Simulation summary

r²SCAN gives ScNi2Al2 (space group P4/nmm, #129) (remark: elastically unstable) a mass per unit volume of 4.79 g/cc. r²SCAN predicts that RbBi3O4Br2 (space group Amm2, #38) has an electron effective mass along a of 0.36 m_e, an electron effective mass along [010] of 0.37 m_e and an effective electron mass in the c direction of 47 m_e. LDA predicts that KInS (space group Cmcm) has a computed VBM–CBM gap of 0.0 eV. r²SCAN predicts that Zr13Ti2 (space group P-1, #2) has a formation enthalpy of 0.0 eV per atom. r2SCAN+rVV10 gives SbP5 (space group Cm, #8) (for T = 600 K) a median mean free path (MFP) of heat-conducting phonons of 11 nm, a median v_g of heat-carrying phonons of 2.7 km/s and a median lifetime of heat-carrying phonons of 3.4 ps. PBEsol predicts that La6CuAuAl6Si4 (space group P-62m, #189) (+4.5% (0001) biaxial strain) has a near-Fermi-level density of states (DOS, window half-width ≈ 0.4 eV) of 0.507 states/eV per atom, a strain-induced change in total energy of 30.85 meV/atom and an average in-plane stress (σ_xx + σ_yy)/2 (tensile > 0) of 4.655 GPa. r²SCAN gives Ir5Ga3 (space group Cmmm, #65) an interband ε_2 at 0.5 eV of 115, an interband ε_2 at 0.75 eV of 55, an interband ε_2 at 1 eV of 39, an interband ε_2 at 1.25 eV of 37, an interband ε_2 at 1.5 eV of 25 and an interband ε_2 at 2 eV of 20. r²SCAN gives BaScGe (space group P4/nmm, #129) a computed VBM–CBM gap of 0.0 eV. r²SCAN predicts that YGeTe3 (space group P21/m, #11) has a mass per unit volume of 5.45 g/cc, an E_compound − E_competing phases of 120 meV/atom, an atomization energy per atom of 3.72 eV per atom and a density of states at the Fermi level of 0.43 per eV per atom. r²SCAN predicts that CrFe7 (space group I4/mmm) has a computed VBM–CBM gap of 0.0 eV. r²SCAN gives TlCuTiTe3 (space group P21/m, #11) a net magnetization of 0.0 μB per atom. r²SCAN predicts that Mn2CoGa (space group P4mm, #99) has a lowest optical-branch frequency at the BZ center (negative for an imaginary mode) of 181.4 1/cm. HSE06 predicts that ZnAlPSe (space group R3m, #160) has a computed VBM–CBM gap of 2.9 eV. PET-MAD-S 1.6 (machine-learned potential) gives CsLi2AsBr6 (space group R-3, #148) a volume per atom of 34 Å³ per atom. r²SCAN gives amorphous Ni55N20Al14B11 (remark: a learned potential made the glass; not converged) a thermoelectric power (TEP) at 300 K of 4.4 μV/K. HSE06 gives LiSrBO3 (100) (space group P21/c, #14) (O-terminated, with Li beneath, from the bulk band edges) a surface electron affinity (EA) of 0.5 eV. r2SCAN with spin–orbit coupling gives MgCd3O4 (space group Cmmm) (remark: The undoped crystal's own electrons and holes change the coefficient by 10 μV/K or more up to 10¹⁸ per cm³ at 600 K and up to 10¹⁹ at 900 K, and the second set's often at heavier doping and lower temperature too. Those values, of which some even have their sign reversed, hang on the gap, and on giving electrons and holes the same relaxation time. r2SCAN usually makes a gap too narrow. HSE06 gives these bands a gap of 1.33 eV) a thermoelectric power of the undoped crystal parallel to the a axis at 300 K of -627 μV/K, a thermoelectric power of the undoped crystal parallel to the a axis at 600 K of -244 μV/K, a thermoelectric power of the undoped crystal parallel to the a axis at 900 K of -138 μV/K, an intrinsic Seebeck coefficient along the b axis at 300 K of -296 μV/K, an intrinsic Seebeck coefficient along the b axis at 600 K of -148 μV/K and an intrinsic Seebeck coefficient along the b axis at 900 K of -92 μV/K. r²SCAN gives Mn4Ga2CN (space group P-3m1, #164) a C 2p orbital occupancy per atom of 3.4, a DOS-weighted average of E − E_F over occupied C 2p states of -5.37 eV, a N 2p orbital occupancy per atom of 4.4 and a DOS-weighted average of E − E_F over occupied N 2p states of -5.71 eV. r²SCAN predicts that SrPd2Sb (space group Pna21, #33) has a ρλ product along the least favorable axis of 76.9 ×10⁻¹⁶ Ω m². r²SCAN predicts that K4Si23 (space group Pm-3n, #223) has a K 3p orbital occupancy per atom of 6.0, a DOS-weighted average of E − E_F over occupied K 3p states of -15.74 eV, a Si 3p orbital occupancy per atom of 2.9 and a DOS-weighted average of E − E_F over occupied Si 3p states of -4.70 eV. r²SCAN predicts that Sr2Pt6GaGe (space group C2/m) has an average QTAIM atomic volume of Sr of 18.7 Å^3, an average QTAIM atomic volume of Pt of 24.0 Å^3, an average QTAIM atomic volume of Ga of 13.7 Å^3 and an average QTAIM atomic volume of Ge of 14.6 Å^3. r2SCAN+U predicts that MgNiSiO4 olivine (for T = 600 K) has a 50% quantile of the κ_L-weighted phonon frequency distribution of 97 1/cm and a 90% quantile of the κ_L-weighted phonon frequency distribution of 257 1/cm. r²SCAN predicts that Hf5S8 (space group C2/m, #12) has an average QTAIM atomic volume of Hf of 12.8 Å^3 and an average QTAIM atomic volume of S of 25.9 Å^3. PBEsol gives Li2LuO6Br (space group R-3) (at 8 GPa) a lowest optical-branch frequency at the BZ center (negative for an imaginary mode) of 143.7 1/cm, a mean clamped-ion dielectric constant of 4.539, an isotropically averaged refractive index n(λ → ∞) of 2.131 and an extraordinary minus ordinary refractive index of 0.070. r²SCAN gives ZrTi2Ru (space group P4/mmm, #123) a ρλ product along the least favorable axis of 14.9 ×10⁻¹⁶ Ω m². HSE06 gives a neutral Sn-on-Sb antisite in a sheet of SnBiSbTe4 (28-atom cell) a computed largest spacing between adjacent energy levels near the Fermi level of 0.686 eV, a M_tot per cell of 1 μB and a largest local spin magnetic moment μ_spin of 0.103 μB. r²SCAN gives InGa6Sn (space group Amm2) an average QTAIM atomic volume of In of 22.5 Å^3, an average QTAIM atomic volume of Ga of 19.7 Å^3 and an average QTAIM atomic volume of Sn of 24.3 Å^3. r²SCAN gives Zn3In2O6 (space group R3m, #160) (remark: signs depend on the cell's orientation) an ionic contribution to the Pockels coefficient r33 of 4.58 pm/V, an ionic contribution to the Pockels coefficient r13 of 3.29 pm/V, an ionic contribution to the Pockels coefficient r51 of -0.01 pm/V and an ionic contribution to the Pockels coefficient r22 of -0.34 pm/V. r²SCAN predicts that BaAgW2O8 (space group P-1, #2) has a hole effective mass along a direction 8° from [110] of 0.31 m_e and a hole effective mass along a direction 6° from [1−10] of 1.6 m_e. PBEsol0 gives Hf2Zr2SSe7 (space group P3m1, #156) (+1.5% (0001) biaxial strain) a computed VBM–CBM gap of 1.7 eV. r²SCAN predicts that the (Hf_La + V_O) complex in A-lanthanum(III) oxide has a binding energy for Hf_La^+ + V_O^2+ ⇌ (Hf_La–V_O)^3+ (> 0 is attractive) of 0.66 eV, a binding energy for Hf_La^+ + V_O^+ ⇌ (Hf_La–V_O)^2+ (> 0 is attractive) of 0.41 eV and a binding energy for Hf_La^+ + V_O^0 ⇌ (Hf_La–V_O)^+ (> 0 is attractive) of 0.28 eV. r2SCAN with HSE06 band edges predicts that V_Cu in AgCuCdSiS4 (space group I-4, #82) (growth conditions giving the lowest defect formation energy) has a charge-state 0 formation energy (E_F at the VB maximum) of 1.01 eV and a charge-state -1 formation energy (E_F at the VB maximum) of 1.16 eV.